Computed values

orthorhombic TeOF2 (#52)
functional: r2SCAN+rVV10
average Bader charge of Te: 2.65 e
average Bader charge of O: -1.19 e
average Bader charge of F: -0.73 e

hexagonal intermetallic CaAgBi (#186), point defect C(Bi), at the allowed chemical potentials that minimize its formation energy
functional: r2SCAN+rVV10 with HSE06 band edges
defect formation energy with EF halfway between the VBM and CBM: 3.20 eV